Calculated properties

* olshanskyite (Ca2[B3O3(OH)6](OH)·3H2O): r2SCAN electron effective mass 0.57 m_e
* BaAu2P4 [Fddd, orthorhombic]: r2SCAN electron effective mass 0.41 m_e
* Cs3NaCu2Cl6 [P-3m1, trigonal]: r2SCAN+rVV10 electron effective mass 0.62 m_e
* SrIn2CrF8 [P-1]: r2SCAN+U electron effective mass 0.70 m_e
* FeN2F2 [C2/m, monoclinic]: r2SCAN+rVV10 electron effective mass 41.00 m_e
* Lu2Zr2O7 [C2/m, monoclinic]: r2SCAN electron effective mass 0.51 m_e
* TlPbVCl6 [P312]: r2SCAN+U+rVV10 electron effective mass 7.00 m_e
* Mg2PbO4 [C2/m]: mTASK electron effective mass 0.36 m_e
* tetragonal CsAgCl2: r2SCAN+rVV10 electron effective mass 0.37 m_e
* SrPb2SnTe4 [P4/mmm, tetragonal], +0.75% shear strain between [110] and [001]: HSE06 electron effective mass 0.15 m_e
* K2CdCl4 [C2/m, monoclinic]: LDA electron effective mass 0.39 m_e
* TlZnSbCl6 [P312, trigonal]: r2SCAN+rVV10 electron effective mass 1.10 m_e
* kesterite-type copper zinc germanium sulfide: r2SCAN electron effective mass 0.22 m_e
* C32H30O8S2 [P-1, triclinic], at 1.5 GPa: HISS (remark: doubtful: the k-points may have missed a band edge, or a crossing of bands) electron effective mass 3.57 m_e
* CsGdMnTe3 [Cmcm, orthorhombic]: r2SCAN+rVV10 electron effective mass 3.50 m_e
* CsSnH [Ama2, orthorhombic]: HSE06 electron effective mass 0.26 m_e
* Al4Se4BrClI2 [P1, triclinic]: r2SCAN+D3(BJ)-ATM (remark: doubtful) electron effective mass 0.43 m_e
* Al3AuO6 [P-1, triclinic], at 2 GPa: BLYP+D3(BJ) electron effective mass 2.45 m_e
* SrBr2·2H2O [C2/m, monoclinic]: r2SCAN+rVV10 electron effective mass 0.41 m_e
* FrK5I6 [C2/m, monoclinic]: r2SCAN+rVV10 electron effective mass 0.34 m_e
* LuYV2O8 [I-4m2, tetragonal]: r2SCAN electron effective mass 1.20 m_e
* C2H10F10N2Np2 [C2/c, monoclinic]: r2SCAN+rVV10 electron effective mass 29.00 m_e
* C11H11NO5Zn [P2_1, monoclinic]: r2SCAN+rVV10 electron effective mass 19.00 m_e
* CS2 [P42/mnm]: vdW-DF-cx (remark: doubtful) electron effective mass 1.61 m_e
* tetragonal cesium lead bromide, -3% uniaxial strain along [001], other dimensions held: r2SCAN+D3(BJ) (remark: doubtful: the result may have an error that comes from the set-up or the analysis) electron effective mass 0.26 m_e
* C24H16S2 [P2_1/c, monoclinic]: LDA electron effective mass 2.07 m_e
* Rb3SbSe3 [P2_13, cubic]: r2SCAN+rVV10 electron effective mass 6.90 m_e
* Sr2AgO2Cl [R-3m]: r2SCAN electron effective mass 0.74 m_e
* MnAlCm3S7 [P6_3, hexagonal]: r2SCAN electron effective mass 5.40 m_e
* ScAlO3 perovskite [Pnma]: r2SCAN electron effective mass 3.60 m_e
* HgZnSiO4 [I-4]: r2SCAN, without spin-orbit coupling, over all directions electron effective mass 0.35 m_e
* NpMo2O6 [P4_2/mnm, tetragonal]: r2SCAN+U electron effective mass 10.00 m_e